compound	symmetry	method	remark	result	measured
Dy2CdGe2	P4/mbm	r2SCAN	metallic, and in good metals electrons carry most of the heat	electronic contribution to the thermal conductivity at 300 K (Wiedemann–Franz law) 18 W m⁻¹ K⁻¹; bulk/shear modulus ratio 1.56; longitudinal wave velocity 4.18 km/s; transverse speed of sound 2.46 km/s; Debye-averaged speed of sound 2.73 km/s; θ$_{Debye}$ 289 K; amorphous limit of the lattice thermal conductivity 0.64 W m⁻¹ K⁻¹	-
InAg$_{5}$Sr	I$\bar{4}$m2, tetragonal	r2SCAN	metallic, and in good metals electrons carry most of the heat	electronic contribution to the thermal conductivity at 300 K (Wiedemann–Franz law) 42 W m⁻¹ K⁻¹; bulk/shear modulus ratio 3.33; longitudinal wave velocity 3.45 km/s; transverse speed of sound 1.60 km/s; Debye-averaged speed of sound 1.80 km/s; θ$_{Debye}$ 194 K; amorphous limit of the lattice thermal conductivity 0.49 W m⁻¹ K⁻¹	-
Al$_{3}$RhRu$_{2}$	Cmmm, orthorhombic	r2SCAN	metallic, and in good metals electrons carry most of the heat	electronic contribution to the thermal conductivity at 300 K (Wiedemann–Franz law) 91 W m⁻¹ K⁻¹; bulk/shear modulus ratio 1.80; longitudinal wave velocity 6.87 km/s; transverse speed of sound 3.89 km/s; Debye-averaged speed of sound 4.32 km/s; θ$_{Debye}$ 544 K; amorphous limit of the lattice thermal conductivity 1.5 W m⁻¹ K⁻¹	-
AlHf$_{2}$B$_{6}$	P6/mmm, hexagonal	r2SCAN	metallic, and in good metals electrons carry most of the heat	electronic contribution to the thermal conductivity at 300 K (Wiedemann–Franz law) 85 W m⁻¹ K⁻¹; bulk/shear modulus ratio 1.19; longitudinal wave velocity 7.58 km/s; transverse speed of sound 4.77 km/s; Debye-averaged speed of sound 5.25 km/s; θ$_{Debye}$ 740 K; amorphous limit of the lattice thermal conductivity 2.1 W m⁻¹ K⁻¹	-
Al$_{2}$YGe$_{2}$	P$\bar{3}$m1, trigonal	r2SCAN	metallic, and in good metals electrons carry most of the heat	electronic contribution to the thermal conductivity at 300 K (Wiedemann–Franz law) 40 W m⁻¹ K⁻¹; bulk/shear modulus ratio 1.96; longitudinal wave velocity 5.36 km/s; transverse speed of sound 2.95 km/s; Debye-averaged speed of sound 3.29 km/s; θ$_{Debye}$ 357 K; amorphous limit of the lattice thermal conductivity 0.83 W m⁻¹ K⁻¹	-
ditungsten nitride	P6$_{3}$/mmc, hexagonal	r2SCAN	metallic, and in good metals electrons carry most of the heat	electronic contribution to the thermal conductivity at 300 K (Wiedemann–Franz law) 33 W m⁻¹ K⁻¹; bulk/shear modulus ratio 2.66; longitudinal wave velocity 5.68 km/s; transverse speed of sound 2.84 km/s; Debye-averaged speed of sound 3.19 km/s; θ$_{Debye}$ 413 K; amorphous limit of the lattice thermal conductivity 1.2 W m⁻¹ K⁻¹	-
Ni$_{3}$Fe	I4/mmm, tetragonal	r2SCAN	metallic, and in good metals electrons carry most of the heat	electronic thermal conductivity at 300 K from the Wiedemann–Franz law (PBEsol) 350 W m⁻¹ K⁻¹; bulk/shear modulus ratio 2.18; longitudinal wave velocity 6.17 km/s; transverse speed of sound 3.29 km/s; Debye-averaged speed of sound 3.68 km/s; θ$_{Debye}$ 495 K; amorphous limit of the lattice thermal conductivity 1.4 W m⁻¹ K⁻¹	Ni3Fe (phase not stated): Debye temperature 400 K (calorimetric, approximate value, specific heat)
CdNi$_{4}$Sc	F$\bar{4}$3m, cubic	r2SCAN	metallic, and in good metals electrons carry most of the heat	electronic contribution to the thermal conductivity at 300 K (Wiedemann–Franz law) 62 W m⁻¹ K⁻¹; bulk/shear modulus ratio 2.09; longitudinal wave velocity 5.66 km/s; transverse speed of sound 3.06 km/s; Debye-averaged speed of sound 3.42 km/s; θ$_{Debye}$ 430 K; amorphous limit of the lattice thermal conductivity 1.2 W m⁻¹ K⁻¹	-
Ga$_{4}$Co$_{5}$Fe	P4/mmm, tetragonal	r2SCAN	metallic, and in good metals electrons carry most of the heat	electronic thermal conductivity at 300 K from the Wiedemann–Franz law (PBEsol) 56 W m⁻¹ K⁻¹; bulk/shear modulus ratio 1.93; longitudinal wave velocity 5.92 km/s; transverse speed of sound 3.27 km/s; Debye-averaged speed of sound 3.65 km/s; θ$_{Debye}$ 479 K; amorphous limit of the lattice thermal conductivity 1.4 W m⁻¹ K⁻¹	-
Zr6C3N2	C2/m	r2SCAN	metallic, and in good metals electrons carry most of the heat	electronic contribution to the thermal conductivity at 300 K (Wiedemann–Franz law) 32 W m⁻¹ K⁻¹; bulk/shear modulus ratio 1.41; longitudinal wave velocity 7.72 km/s; transverse speed of sound 4.66 km/s; Debye-averaged speed of sound 5.15 km/s; θ$_{Debye}$ 638 K; amorphous limit of the lattice thermal conductivity 1.6 W m⁻¹ K⁻¹	-
Nb6Zn7	R-3m	r2SCAN	metallic, and in good metals electrons carry most of the heat	electronic contribution to the thermal conductivity at 300 K (Wiedemann–Franz law) 15 W m⁻¹ K⁻¹; bulk/shear modulus ratio 1.63; longitudinal wave velocity 5.92 km/s; transverse speed of sound 3.44 km/s; Debye-averaged speed of sound 3.81 km/s; θ$_{Debye}$ 456 K; amorphous limit of the lattice thermal conductivity 1.1 W m⁻¹ K⁻¹	-
Pt$_{2}$Rh	I4/mmm, tetragonal	r2SCAN	metallic, and in good metals electrons carry most of the heat	electronic contribution to the thermal conductivity at 300 K (Wiedemann–Franz law) 64 W m⁻¹ K⁻¹; bulk/shear modulus ratio 2.60; longitudinal wave velocity 4.56 km/s; transverse speed of sound 2.30 km/s; Debye-averaged speed of sound 2.57 km/s; θ$_{Debye}$ 311 K; amorphous limit of the lattice thermal conductivity 0.84 W m⁻¹ K⁻¹	-
Rh$_{2}$Y	Fd$\bar{3}$m, cubic	r2SCAN	metallic, and in good metals electrons carry most of the heat	electronic contribution to the thermal conductivity at 300 K (Wiedemann–Franz law) 30 W m⁻¹ K⁻¹; bulk/shear modulus ratio 2.53; longitudinal wave velocity 5.24 km/s; transverse speed of sound 2.66 km/s; Debye-averaged speed of sound 2.98 km/s; θ$_{Debye}$ 342 K; amorphous limit of the lattice thermal conductivity 0.87 W m⁻¹ K⁻¹	-
CoFe$_{6}$Ge	P4/mmm, tetragonal	r2SCAN	metallic, and in good metals electrons carry most of the heat	electronic thermal conductivity at 300 K from the Wiedemann–Franz law (PBEsol) 67 W m⁻¹ K⁻¹; bulk/shear modulus ratio 2.38; longitudinal wave velocity 5.56 km/s; transverse speed of sound 2.88 km/s; Debye-averaged speed of sound 3.23 km/s; θ$_{Debye}$ 421 K; amorphous limit of the lattice thermal conductivity 1.2 W m⁻¹ K⁻¹	-